formula  symmetry  method  remark  result
manganese orthosilicate olivine  -  B3LYP  in its own antiferromagnetic order  magnetic moment 0.00 μB per formula unit
NiAl2Cl8  C2/c  r2SCAN+U+rVV10  -  total magnetic moment 0.00 μB/formula unit
OsHBr6  C2/m  r2SCAN+D3(BJ)  another spin order may be lower  magnetic moment 3.00 μB per formula unit
manganese selenide  P63/mmc, #194  PW91  -  total spin moment per formula unit 0.00 μB